Mg3CdSe4 in P-43m was studied in r2SCAN, where its implicit (volume expansion) part of the temperature derivative of the energy gap at 300 K equals -0.05 meV/K, its zero-point lattice expansion (ZPLE) contribution to the band gap ZPR equals -19 meV and its lattice-expansion term of the band-gap renormalisation at 300 K equals -24 meV. NiMgRb₂F₆ in P4/mmm was studied in r2SCAN+U, where its mean-field transition temperature TMF equals 84 K, its Weiss constant θ equals -85 K, its total magnon bandwidth W_mag equals 22 meV, its spin-wave velocity along the fastest direction equals 13 km s⁻¹ and its smallest spin wave velocity equals 1.6 km s⁻¹.